First-principles data

Within rev-vdW-DF2, Ca2PbCl6 (space group P-31m) is found to have a volume of the conventional unit cell of 259.9 Å³ and a number of atoms in the cell of 9. RuMo4 (space group I4/mmm) was studied in MACE-MPA-0 (machine-learned potential), where its volume of the conventional unit cell (10 atoms) equals 156.6 Å³. Y3Cu9Zn2 (space group Immm) was studied in DFT (r2SCAN), where its volume of the conventional unit cell (Z = 2) equals 441.8 Å³ and its volume per atom equals 15.78 Å³. SrCr2As2 (space group P-3m1) was studied in DFT (r2SCAN), where its volume of the conventional unit cell (Z = 1) equals 115.3 Å³ and its volume per atom equals 23.06 Å³. Ca2Ga2Al2Se7S (space group Pm) was studied in DFT (r2SCAN), where its volume of the conventional unit cell equals 362.1 Å³ and its number of formula units Z equals 1. Within SevenNet-l3i5 (machine-learned potential), AgPb4 (space group Ccce) (remark: doubtful: it relaxed to a cell whose proportions differ from the given one's by over 8%) is found to have a volume of the conventional unit cell of 594.7 Å³ and a number of atoms in the cell of 20. Within PET-MAD-S 1.6 (machine-learned potential), ScHfSn (space group P4/nmm) is found to have a volume of the conventional unit cell of 140.7 Å³, a number of atoms in the cell of 6 and a volume per atom of 23.45 Å³. Within DFT (LDA), Th7Ru3 (space group P6_3mc) is found to have a volume of the conventional unit cell of 505.4 Å³, a number of atoms in the cell of 20 and a volume per atom of 25.27 Å³. SrCaZnAs2 (space group Cmc2_1) was studied in r2SCAN+rVV10, where its volume of the conventional unit cell equals 493.8 Å³ and its number of atoms in the cell equals 20. Sr4Ag6AlGaSn8 (space group I-42m) was studied in DFT (r2SCAN), where its volume of the conventional unit cell equals 1013 Å³ and its number of atoms in the cell equals 40. Within DFT (r2SCAN), Ca2NiFeN2 (space group Pmmm) is found to have a volume of the conventional unit cell (6 atoms) of 90.66 Å³. Within PET-OMAD-S (machine-learned potential), In2AlN3 (space group C2/m) is found to have a volume of the conventional unit cell of 271.5 Å³, a number of formula units Z of 4 and a volume per atom of 11.31 Å³.